r²SCAN+rVV10 predicts that NaTlIn2I4 [P2/m] has a theoretical spin-orbit-corrected direct band-gap energy of 1.44 eV.
r²SCAN+rVV10 predicts that Ga2ThBr6 [Pnnm] has a theoretical spin-orbit-corrected direct band-gap energy of 2.82 eV.
r²SCAN+rVV10 gives Cs2TlCa2Cl7 [I4/mmm] a theoretical spin-orbit-corrected direct band-gap energy of 4.49 eV.
r²SCAN+rVV10 predicts that Tl3Ge2Br7 [I4/mmm] has a theoretical spin-orbit-corrected direct band-gap energy of 0.88 eV.
DFT-r2SCAN predicts that CsZn4SbO7 [P6_3mc] has a theoretical spin-orbit-corrected direct band-gap energy of 1.60 eV.
r²SCAN+rVV10 predicts that C18H8O6Re2 [P2_1/c] has a theoretical spin-orbit-corrected direct band-gap energy of 3.02 eV.
r²SCAN+rVV10 gives Cu4ZrTe4 [I-42m] a theoretical spin-orbit-corrected direct band-gap energy of 1.49 eV.
DFT-r2SCAN predicts that Ba6Lu2W3O18 [R-3m] has a theoretical spin-orbit-corrected direct band-gap energy of 2.95 eV.
DFT-r2SCAN gives ThTiO4 [I4_1/amd] a theoretical spin-orbit-corrected direct band-gap energy of 4.39 eV.
DFT-r2SCAN predicts that BaTa2F12 [P1] has a theoretical spin-orbit-corrected direct band-gap energy of 6.31 eV.
r²SCAN+rVV10 predicts that Pb2TeS [R-3m] has a theoretical spin-orbit-corrected direct band-gap energy of 0.15 eV.
DFT-r2SCAN predicts that CuAuSe4 [P2_1/m] has a theoretical spin-orbit-corrected direct band-gap energy of 0.68 eV.
r²SCAN+rVV10 predicts that Tl3IBr2 [P-3m1] has a theoretical spin-orbit-corrected direct band-gap energy of 1.96 eV.
DFT-r2SCAN gives Rb2BaThO4 [P2/m] a theoretical spin-orbit-corrected direct band-gap energy of 3.08 eV.
DFT-r2SCAN predicts that KBi4F13 [I-4] has a theoretical spin-orbit-corrected direct band-gap energy of 5.10 eV.
r²SCAN+rVV10 predicts that Ag2In2TeSe3 [C2] has a theoretical spin-orbit-corrected direct band-gap energy of 0.33 eV.
r²SCAN+rVV10 gives K2TlAgCl6 [P21/c] a theoretical spin-orbit-corrected direct band-gap energy of 0.82 eV.
r²SCAN+rVV10 gives Tl4ThS4 [C2/m] a theoretical spin-orbit-corrected direct band-gap energy of 1.90 eV.